compound & space group & functional & result \\
\hline
GeSb2Se2Te2 & I-4m2 & DFT-PBE & volume of the conventional unit cell (14 atoms) 420.0 Å³ \\
tetragonal Ba$_{4}$HfZrPb$_{2}$O$_{12}$ & I4/mmm, no. 139 & PW91 & unit cell volume 631.0 Å³; number of formula units Z 2 \\
alpha-Sn & Fd-3m & DFT (LDA) & cell volume V (8 atoms) 270.0 Å³ \\
orthorhombic Mg$_{2}$Cu$_{2}$GaAl & Ama2, no. 40 & DFT (r2SCAN) & unit cell volume (24 atoms) 367.0 Å³ \\
cubic MgY$_{3}$O & Pm$\bar{3}$m, no. 221 & DFT (LDA) & conventional cell volume (Z = 1) 105.5 Å³; volume per atom 21.11 Å³ \\
trigonal Al$_{3}$AsSb$_{2}$ & P3m1, no. 156 & DFT-PBE & volume of the unit cell (12 atoms) 335.4 Å³ \\
monoclinic Pd$_{6}$AsS & P2$_{1}$/c, no. 14 & hybrid DFT (HSE06) & unit-cell volume (Z = 4) 498.6 Å³; volume per atom 15.58 Å³ \\
monoclinic Rb$_{2}$O$_{6}$IBr & Cm, no. 8 & MACE-MPA-0 (machine-learned potential) & cell volume 407.1 Å³; number of formula units Z 2 \\
monoclinic KNaCuBr$_{4}$ & P2$_{1}$/m, no. 11 & r2SCAN+U+rVV10 & cell volume V (14 atoms) 398.6 Å³; volume per atom 28.47 Å³ \\
rhombohedral PdCuSi$_{2}$Ge$_{2}$ & R3m, no. 160 & DFT-PBE & unit cell volume (hexagonal axes) 304.9 Å³; number of formula units Z 3 \\
hexagonal LaPd$_{6}$Si$_{3}$ & P6$_{3}$mc, no. 186 & DFT (r2SCAN) & volume of the conventional unit cell (20 atoms) 349.4 Å³; volume per atom 17.47 Å³ \\
monoclinic MgZnF$_{4}$ & P2$_{1}$/c, no. 14 & DFT (r2SCAN) & conventional cell volume 134.3 Å³; number of formula units Z 2 \\
Cd2SSe & P3m1 & vdW-DF-cx & volume of the unit cell 108.9 Å³; number of atoms in the cell 4 \\
stannite Cu$_{2}$CdGeTe$_{4}$ & - & SevenNet-l3i5 (machine-learned potential) & unit cell volume (16 atoms) 472.2 Å³ \\
orthorhombic CaMgPb & Pnma, no. 62 & PET-OMAD-S (machine-learned potential) & unit cell volume 326.7 Å³; number of atoms in the cell 12 \\
orthorhombic CsH$_{2}$PO$_{2}$ & Pnma, no. 62 & DFT (r2SCAN) & unit cell volume 444.0 Å³; number of atoms in the cell 24 \\